Computed values

tetragonal SnBa4P4 [P42/nmc] by r²SCAN+rVV10 => distance to the convex hull 32 meV per atom, E_coh 4.06 eV atom⁻¹, ρ 4.45 g cm⁻³, SOC-corrected formation energy -1.112 eV atom⁻¹
orthorhombic PtIrSr [Imma] by DFT-r2SCAN => spin contribution to the total magnetic moment with SOC 0.00 μB per formula unit